Calculated properties

| compound | symmetry | system | theory | remark | result | experiment |
|---|---|---|---|---|---|---|
| Na4Cd2Si3O10 | C2/c | - | HSE06 | - | theoretical minimum direct band gap 4.47 eV; theoretical electronic band gap E<sub>g</sub> with SOC included 4.46 eV | - |
| TlSeO<sub>4</sub> | R-3, rhombohedral | - | HSE06 | - | theoretical minimum direct band gap 3.96 eV; theoretical electronic band gap E<sub>g</sub> with SOC included 3.14 eV; theoretical smallest same-k valence-to-conduction gap with SOC 3.97 eV | - |
| BiBTeO<sub>5</sub> | P-1, triclinic | - | HSE06 | - | theoretical minimum direct band gap 3.87 eV; theoretical electronic band gap E<sub>g</sub> with SOC included 3.55 eV | - |
| zinc vanadium oxide (ZnV<sub>7</sub>O<sub>12</sub>) | P1, triclinic | - | r2SCAN+U | - | theoretical minimum direct band gap 0.49 eV | - |
| Cu4SiO6 | C222 | - | r2SCAN+U | - | theoretical minimum direct band gap 1.96 eV | - |
| AuGeAs | C2, monoclinic | - | HSE06 | - | theoretical minimum direct band gap 0.83 eV | - |
| Mg3FeAl12Si4O24(BO3)4 | Pm | - | HSE06 | - | theoretical minimum direct band gap 3.94 eV | - |
| MgSb<sub>2</sub>S<sub>4</sub> | C2/m, monoclinic | - | HSE06 | - | theoretical minimum direct band gap 2.21 eV | - |
| samarium silver sulfide (SmAgS<sub>2</sub>) | P4<sub>3</sub>2<sub>1</sub>2, tetragonal | - | HSE06 | 4f levels left out | theoretical minimum direct band gap 2.80 eV | - |
| Al<sub>4</sub>GeC<sub>4</sub> | P6<sub>3</sub>mc, hexagonal | - | HSE06 | - | theoretical minimum direct band gap 2.41 eV; theoretical electronic band gap E<sub>g</sub> with SOC included 1.61 eV | - |
| zinc-blende GeC | F-43m, cubic | - | HSEsol | - | theoretical minimum direct band gap 4.75 eV; crystal density 6.03 g/cm3 | - |
| Li3Mn4CuP4 | P4/nmm | - | HSE06 | - | theoretical minimum direct band gap 1.23 eV | - |
| GaCdSbO<sub>5</sub> | C2/c, monoclinic | - | HSE06 | - | theoretical minimum direct band gap 3.35 eV; theoretical electronic band gap E<sub>g</sub> with SOC included 3.35 eV; theoretical smallest same-k valence-to-conduction gap with SOC 3.35 eV | - |
| Li2PrIrH8 | P-3m1 | - | HSE06 | 4f levels left out | theoretical minimum direct band gap 2.91 eV; theoretical electronic band gap E<sub>g</sub> with SOC included 2.58 eV; theoretical smallest same-k valence-to-conduction gap with SOC 2.81 eV | - |
| Cu2MgI4 | P-42m | - | HSE06 | - | theoretical minimum direct band gap 3.37 eV; theoretical electronic band gap E<sub>g</sub> with SOC included 3.14 eV; theoretical smallest same-k valence-to-conduction gap with SOC 3.14 eV | - |
| Rb<sub>2</sub>SHBr | P2<sub>1</sub>/m, monoclinic | - | r2SCAN+rVV10 | - | theoretical minimum direct band gap 3.86 eV | - |
| Sb<sub>5</sub>O<sub>7</sub>I | P2<sub>1</sub>/c, monoclinic | geometry from r2SCAN plus rVV10 nonlocal correlation | r2SCANh | - | theoretical minimum direct band gap 3.60 eV | optical gap = 3.3 eV (2MC, single crystal, 298 K, optical absorption edge) |
| C6H8GdNO9S | P-1 | - | HSE06 | - | theoretical minimum direct band gap 4.02 eV | - |
| magnesium scandium selenide (Mg<sub>2</sub>ScSe<sub>3</sub>) | C2/m, monoclinic | - | HSE06 | - | theoretical minimum direct band gap 0.57 eV | - |
| K2PbO3 | Cmc21 | - | HSE06 | - | theoretical minimum direct band gap 2.75 eV; theoretical electronic band gap E<sub>g</sub> with SOC included 2.74 eV; theoretical smallest same-k valence-to-conduction gap with SOC 2.76 eV | - |
| CaSr<sub>2</sub>Li<sub>4</sub>Si<sub>2</sub>N<sub>6</sub> | C2/m, monoclinic | - | HSEsol | - | theoretical minimum direct band gap 3.33 eV; theoretical electronic band gap E<sub>g</sub> with SOC included 3.33 eV; crystal density 3.66 g/cm3; energy relative to the most stable decomposition products 12 meV atom⁻¹ | - |
| PaCs<sub>2</sub>SI<sub>5</sub> | I4mm, tetragonal | - | HSE06 | - | theoretical minimum direct band gap 2.94 eV; theoretical electronic band gap E<sub>g</sub> with SOC included 2.53 eV; theoretical smallest same-k valence-to-conduction gap with SOC 2.61 eV | - |
| Pb<sub>2</sub>Cu<sub>10</sub>O<sub>16</sub>Se<sub>4</sub>Cl<sub>7</sub> | Cm, monoclinic | - | r2SCAN+U+rVV10 | - | theoretical minimum direct band gap 1.44 eV; theoretical electronic band gap E<sub>g</sub> with SOC included 1.29 eV | - |
| LiEuErS3 | C2/m | - | HSE06 | 4f levels left out | theoretical minimum direct band gap 0.91 eV | - |
| C14H13N3 | P-1 | - | HSE06 | - | theoretical minimum direct band gap 3.26 eV; theoretical electronic band gap E<sub>g</sub> with SOC included 3.25 eV | - |
| Au<sub>2</sub>SbS<sub>2</sub> | C2/m, monoclinic | - | HSE06 | - | theoretical minimum direct band gap 1.63 eV; theoretical electronic band gap E<sub>g</sub> with SOC included 1.18 eV; theoretical smallest same-k valence-to-conduction gap with SOC 1.63 eV | - |
| CaHClF<sub>2</sub> | P2<sub>1</sub>/m, monoclinic | - | r2SCAN | - | theoretical minimum direct band gap 6.43 eV | - |
| cesium zinc chromium sulfide (Cs<sub>2</sub>ZnCrS<sub>4</sub>) | Fddd, orthorhombic | - | HSE06 | - | theoretical minimum direct band gap 2.45 eV | - |
| SnSbS₂Cl | P2₁/m | - | HSE06 | - | theoretical minimum direct band gap 1.72 eV; theoretical electronic band gap E<sub>g</sub> with SOC included 1.57 eV; theoretical smallest same-k valence-to-conduction gap with SOC 1.69 eV | - |
| thallium cerium neptunium sulfide (Tl<sub>2</sub>Ce<sub>2</sub>NpS<sub>6</sub>) | C2/m, monoclinic | - | HSE06 | - | theoretical minimum direct band gap 2.10 eV | - |
| MgZn4Se5 | I-4 | - | HSE06 | - | theoretical minimum direct band gap 2.65 eV; theoretical electronic band gap E<sub>g</sub> with SOC included 2.51 eV | - |
| Tl<sub>2</sub>B<sub>4</sub>O<sub>7</sub> | P-1, triclinic | - | HSE06 | - | theoretical minimum direct band gap 4.28 eV; theoretical electronic band gap E<sub>g</sub> with SOC included 4.02 eV; theoretical smallest same-k valence-to-conduction gap with SOC 4.09 eV | - |